Calculated properties

Q: What does EAM (force field) give for the Ni-Cu compound NiCu6 (C2/m, no. 12)?
A: The unit cell volume is 164.5 Å³ and the number of atoms in the cell is 14.

Task: estimate the SevenNet-0 (machine-learned potential) result for the zinc scandium indium selenide Zn3ScInSe6 (R3, no. 146).
Answer: unit-cell volume (hexagonal axes) 880.5 Å³ and number of atoms in the cell 33

Q: What does r²SCAN+rVV10 give for the niobium molybdenum oxide Nb2MoO7 (P1, no. 1)?
A: The unit cell volume (Z = 2) is 233.8 Å³ and the volume per atom is 11.69 Å³.

Q: What does r²SCAN+D3(BJ) give for epsilon-InSe (P-6m2, no. 187)?
A: The volume of the conventional unit cell is 236.5 Å³, the number of formula units Z is 4 and the volume per atom is 29.56 Å³.

Q: What does r²SCAN+U+rVV10 give for Cu16Al16Si4O41 (Cm, no. 8)?
A: The unit-cell volume is 1617 Å³ and the number of atoms in the cell is 154.

Q: What does PBE+U give for the europium scandium platinum silicide EuSc2PtSi3 (Pnma, no. 62)?
A: The volume of the conventional unit cell is 532.3 Å³, the number of atoms in the cell is 28 and the volume per atom is 19.01 Å³.

Task: estimate the r²SCAN result for BaCaSn2O6 (P4/mmm).
Answer: cell volume 135.1 Å³, number of formula units Z 1 and volume per atom 13.51 Å³

Task: estimate the r²SCAN result for ScUCo3Ge (P63mc).
Answer: conventional cell volume (12 atoms) 168.6 Å³ and volume per atom 14.05 Å³

Q: What does GGA-PBE give for the hafnium niobium nitride HfNbN2 (Ama2, no. 40)?
A: The volume of the unit cell is 359.8 Å³, the number of formula units Z is 8 and the volume per atom is 11.25 Å³.

Task: estimate the rev-vdW-DF2 result for W2Ti2S7Se (Pm, no. 6).
Answer: unit cell volume 227.5 Å³ and number of atoms in the cell 12

Q: What does PET-MAD-S 1.6+D3(BJ) (machine-learned potential) give for AlGa3S4F4 (P3m1)?
A: The unit cell volume is 228.5 Å³ and the number of atoms in the cell is 12.

Q: What does PET-OMat-S (machine-learned potential) give for Be6Te5Se (Cm, no. 8)?
A: The cell volume V is 523.1 Å³ and the number of atoms in the cell is 24.

Task: estimate the r²SCAN+rVV10 result for the sodium yttrium chloride Na3YCl6 (R-3, no. 148).
Answer: unit cell volume (hexagonal axes, 30 atoms) 776.7 Å³

Task: estimate the r²SCAN+rVV10 result for Be3Zn3Se5Te (P3m1, no. 156).
Answer: unit cell volume 248.0 Å³, number of atoms in the cell 12 and volume per atom 20.66 Å³

Q: What does r²SCAN give for the titanium tin oxide TiSn2O4 (P42/mbc, no. 135)?
A: The conventional cell volume is 431.2 Å³, the number of atoms in the cell is 28 and the volume per atom is 15.40 Å³.

Task: estimate the r²SCAN result for Al4Si4As3P (Cm).
Answer: unit cell volume (24 atoms) 520.1 Å³ and volume per atom 21.67 Å³

Task: estimate the HSEsol result for Sr8Ca15YSb16 (Cm).
Answer: unit cell volume (80 atoms) 2818 Å³ and volume per atom 35.23 Å³

Q: What does GGA-PBEsol give for P2SSe2 (Immm, no. 71)?
A: The unit cell volume is 187.0 Å³ and the number of atoms in the cell is 10.

Q: What does r²SCAN+D3(BJ) give for the tin oxide SnO2 (P6222, no. 180)?
A: The unit-cell volume is 203.0 Å³ and the number of formula units Z is 3.

Task: estimate the r²SCAN result for the Li-Pd-Ga compound Li2PdGa (F-43m, no. 216).
Answer: unit cell volume 221.0 Å³, number of formula units Z 4 and volume per atom 13.81 Å³

Q: What does GGA-PBE give for Nd3CoGe2 (Pnma)?
A: The cell volume (24 atoms) is 586.3 Å³.

Task: estimate the GGA-PBE result for the Cu-Ni-Sn compound CuNi3Sn2 (Immm, no. 71).
Answer: unit-cell volume 178.7 Å³ and number of atoms in the cell 12

Q: What does EAM (force field) give for the Pt-Ag compound PtAg2 (I4/mmm, no. 139)?
A: The unit cell volume is 95.43 Å³ and the number of formula units Z is 2.

Q: What does GGA-PBEsol give for GaAlB2N4 (Pm, no. 6)?
A: The conventional cell volume (8 atoms) is 65.58 Å³.